PET-MAD-S 1.6 (machine-learned potential) predicts that chalcopyrite AgGaS2 (space group I-42d, #122) has a cell volume of 344.7 Å³, a number of formula units Z of 4 and a volume per atom of 21.54 Å³.
r2SCAN+rVV10 gives Cs2TlAgF6 (space group Fm-3m, #225) a cell volume (40 atoms) of 750.8 Å³ and a volume per atom of 18.77 Å³.
PET-OMat-S+D3(BJ) (machine-learned potential) predicts that Bi2Te3 (space group C2/m, #12) has a cell volume of 338.4 Å³ and a number of atoms in the cell of 10.
r2SCAN meta-GGA gives ScAl2CON (space group P63mc) a cell volume of 133.9 Å³, a number of atoms in the cell of 12 and a volume per atom of 11.16 Å³.
SevenNet-0+D3(BJ) (machine-learned potential) predicts that HfZr2SiO8 (space group Pmm2, #25) has a cell volume of 127.9 Å³ and a number of atoms in the cell of 12.
SCAN predicts that HfNiGe (space group F-43m, #216) has a cell volume (Z = 4) of 193.2 Å³.
r2SCAN meta-GGA gives Li3Mn2Fe3O8 (space group Pc, #7) a cell volume (Z = 2) of 365.1 Å³.
GGA-PBEsol predicts that Au2PbPSb (space group Amm2, #38) has a cell volume (20 atoms) of 504.1 Å³.
r2SCAN meta-GGA gives Sr2ScNbO6 (space group C2/m, #12) a cell volume (20 atoms) of 263.3 Å³.
r2SCAN+rVV10 predicts that LaCuSb2 (space group P4/nmm, #129) has a cell volume (Z = 2) of 197.8 Å³ and a volume per atom of 24.73 Å³.
PET-OMAD-S (machine-learned potential) gives Li2Au (space group R3m, #160) a cell volume (hexagonal axes, 9 atoms) of 147.4 Å³.
GGA-PBEsol predicts that Sr2Zn3 (space group Immm, #71) has a cell volume of 251.9 Å³ and a number of atoms in the cell of 10.
HSEsol gives Rb2AgSbCl6 (space group Fm-3m) a cell volume of 1168 Å³ and a number of atoms in the cell of 40.
r2SCAN meta-GGA gives Sc6Ni12IrPt3Si7 (space group R3m, #160) a cell volume (hexagonal axes) of 1175 Å³ and a number of formula units Z of 3.
GGA-PBEsol gives Ti2CoPtNi2Zn2 (space group C222, #21) a cell volume of 202.4 Å³ and a number of atoms in the cell of 16.
PET-OMat-S+D3(BJ) (machine-learned potential) predicts that hexagonal CrSi2 has a cell volume of 103.1 Å³ and a number of atoms in the cell of 9.
r2SCAN+D3(BJ)-ATM predicts that Y3PtIn3Sn2 (space group P-62m, #189) has a cell volume (Z = 1) of 216.6 Å³.
PET-OMat-S (machine-learned potential) predicts that Co5NiP3 (space group Amm2, #38) has a cell volume (Z = 2) of 193.3 Å³.
r2SCAN+U gives maricite NaNiPO4 (space group Pnma, #62) a cell volume of 293.7 Å³, a number of formula units Z of 4 and a volume per atom of 10.49 Å³.
r2SCAN meta-GGA predicts that AcRhSi (space group P213, #198) has a cell volume (Z = 4) of 277.8 Å³.
DFT-LDA predicts that Mg4HgSTe4 (space group R3m) has a cell volume (hexagonal axes) of 930.0 Å³ and a number of atoms in the cell of 30.
LAK predicts that cubic perovskite CsSnF3 has a cell volume (Z = 1) of 108.3 Å³.
PET-MAD-S 1.6 (machine-learned potential) gives WIn2PO8 (space group Cmmm, #65) a cell volume (24 atoms) of 261.2 Å³.
GGA-PBEsol predicts that CuBi2F8 (space group C2/m, #12) has a cell volume of 304.6 Å³, a number of atoms in the cell of 22 and a volume per atom of 13.85 Å³.